Crystal, Space group, Theory, Remark, Result
Nb1 W3, Fm-3m, r2SCAN, -, volume of the conventional unit cell 259.7 Å³; number of formula units Z 4; volume per atom 16.23 Å³
LiTe2Cl3, C2/m, r2SCAN+D4, -, unit cell volume 646.8 Å³; number of atoms in the cell 24
pyrite-type SiN₂, -, HSE06, -, unit cell volume (Z = 4) 86.31 Å³
C2 Cl2 Zr3, P6₃mc, r2SCAN, -, unit cell volume 241.6 Å³; number of atoms in the cell 14; volume per atom 17.26 Å³
La2 N6 Nb1 Re1, R3, r2SCAN, -, "conventional cell volume (hexagonal axes, 30 atoms) 394.8 Å³"
S2 Se4 Ti2 V1, P3m1, r2SCAN+D3(BJ), -, cell volume V 189.8 Å³; number of atoms in the cell 9
Ca1 Cu2 Pb2 Sc1, P-3m1, LDA, -, unit cell volume 123.6 Å³; number of formula units Z 1
Ga1 In1 Sb2, C222, SevenNet-0 (machine-learned potential), -, cell volume V 636.6 Å³; number of formula units Z 6
α-N, Pa-3, rVV10, -, unit cell volume 162.1 Å³; number of atoms in the cell 8; volume per atom 20.26 Å³
trigonal Se, P3221, PET-OMat-S+D3(BJ) (machine-learned potential), -, cell volume (3 atoms) 75.88 Å³
Nb1 O5 Ta1, Cm, MACE-MPA-0 (machine-learned potential), -, unit-cell volume 268.5 Å³; number of formula units Z 2; volume per atom 19.18 Å³
strontium nitride hydride (Sr₂NH), R-3m, r2SCAN, -, cell volume (hexagonal axes) 237.5 Å³; number of atoms in the cell 12; volume per atom 19.79 Å³
Be4 H1 Hf2 Zr1, Imm2, r2SCAN, -, unit cell volume 208.0 Å³; number of formula units Z 2
Bi2 O6 Sr1, P-31m, r2SCAN+rVV10, -, volume of the unit cell 142.0 Å³; number of formula units Z 1; volume per atom 15.78 Å³
Cl5 Fr2 Nb1 Se1, I4mm, HSE06, -, conventional cell volume (18 atoms) 632.6 Å³
Cl6 Nb1 V1, I4/mmm, HSE06, not the ground state, cell volume 468.9 Å³; number of formula units Z 2
Ag1 Ga3 La2 Pt4, P-4m2, PET-OMat-S (machine-learned potential), -, conventional cell volume 201.5 Å³; number of formula units Z 1
BiSbBr2, C2/m, r2SCAN+rVV10, -, volume of the unit cell 541.4 Å³; number of atoms in the cell 16
O8 Si3 Sn1, P1, PBEsol, -, unit-cell volume (12 atoms) 209.8 Å³
gadolinium fluoride sulfate (Gd(SO₄)F), Pnma, r2SCAN, -, unit cell volume (28 atoms) 383.3 Å³
Pd4H3, Cmmm, PBEsol, -, conventional cell volume 130.6 Å³; number of formula units Z 2
Ga1 Mg2 Ni1 O5, Ima2, PBE+U, -, cell volume (Z = 4) 374.8 Å³
CaLaIr4Si4, P4/mmm, r2SCAN, -, unit-cell volume (Z = 1) 171.7 Å³; volume per atom 17.17 Å³
hcp silver, P6₃/mmc, PBEsol, -, volume of the conventional unit cell (2 atoms) 33.37 Å³